Simulation summary

DFT (r2SCAN) gives SrNi₂SnSb (P4/nmm, tetragonal) a plasma energy of 4.56 eV, an RMS Fermi velocity of 5.50 ×10⁵ m/s, a λ × ρ0 of 13.5 ×10⁻¹⁶ Ω m², a plasma frequency along the direction where it is lowest of 4.05 eV, a largest principal plasma frequency of 4.80 eV and a resistivity–mean free path product along the best axis of 12.2 ×10⁻¹⁶ Ω m².

DFT (r2SCAN) predicts that L12 LuAl₃ (Pm3̄m, cubic) has a mass density of 5.91 g/cm3, an E_compound − E_competing phases of -42 meV per atom, an energy of cohesion of 4.23 eV atom⁻¹ and an electronic DOS g(EF) of 0.28 per eV per atom.

r²SCAN+rVV10 predicts that amorphous Ti59Ba41 oxide (remark: a learned potential made the glass) has a Cahill minimum lattice thermal conductivity at 300 K of 0.76 W/(m·K), a high-temperature amorphous limit of thermal conductivity (Cahill–Pohl) of 0.82 W/(m·K), a vL of 4.56 km s⁻¹ and a vT of 2.28 km s⁻¹.

PET-MAD-S 1.6 (machine-learned potential) predicts that a neutral Sc vacancy defect (site 1 of 2) in Sc₆Ge₂PTe₃ (C2/m, monoclinic) (36-atom host supercell, chemical potentials taken from the elemental phases) has a ΔEf of 3.74 eV.

DFT (r2SCAN) predicts that Cu₄Au₂Zn (I4/mmm, tetragonal) has a L* of 87, a CIE 1976 a* coordinate of -1, a CIELAB b* of 11 and a CIELAB chroma C* of 11.

DFT (r2SCAN) predicts that Zr2Co3Ge4 (Cmce) has a V/N of 14.5 Å^3/atom.

DFT (r2SCAN) gives Mg2SnGeN4 (Pmn21) (-0.5% uniaxial strain along [100]) a lowest zone-center optical phonon frequency (negative if imaginary) of 106.7 cm^-1, a ⟨ε∞⟩ of 5.107 and a n∞ (orientational average) of 2.260.

hybrid DFT (HSE06) predicts that TbAgSe₂ (I4₁md, tetragonal) has an intrinsic Seebeck coefficient along the a axis at 900 K of 135 uV/K and an intrinsic Seebeck coefficient along the c axis at 900 K of -845 uV/K.

DFT (r2SCAN) predicts that K₃Ca₄F₁₂ (Im3̄, cubic) has a magnetisation μ0M of 0.034 T and an electron spin polarisation at εF of -100 %.

r²SCAN+U+rVV10 predicts that KCo₂ScCl₈ (C2/m, monoclinic) has an electric field gradient Vzz at K of -1.64 ×10²¹ V/m², an EFG asymmetry (K) of 0.10, a K NQCC (absolute value) of 2.39 MHz, a max. NQR freq. (K) of 1.20 MHz, an electric field gradient Vzz at Co of 1.67 ×10²¹ V/m² and an EFG asymmetry (Co) of 0.18.

DFT (PBEsol) gives L10 titanium monoaluminide a lowest zone-center optical phonon frequency (negative if imaginary) of 271.6 cm^-1.

r²SCAN+rVV10 gives the hexagonal CdSe(101̄0)/cubic GaN(100) interface a work of interfacial separation of 1.69 J m⁻², a shortest interfacial contact distance of 2.16 angstrom and an interface dipole of 1.28 eV.